crystal	space group	case	theory	Sommerfeld parameter γ [mJ/(mol K²)]
Sc5CoAg4	P4/mmm	(101) surface, 9.6 Å film	PBEsol+DMFT	23.41
MgZrRh(001) surface	Pnma, no. 62	4.1 Å film	PBEsol+DMFT	5.703
Cr₂NiCu	P4/mmm, no. 123	-	PBEsol+DMFT	16.692
HfNiBi	Pmma	-	PBEsol+DMFT	4.446
Co₅BSi₂	I4/mcm, no. 140	-	PBEsol+DMFT	47.712
CuAgAu2O4	P21/m	-	PBEsol+DMFT	6.208
tetragonal BaCoS₂	-	-	PBEsol+DMFT	22.748
Hf₆CoSe₂	P-62m, no. 189	-	PBEsol+DMFT	11.565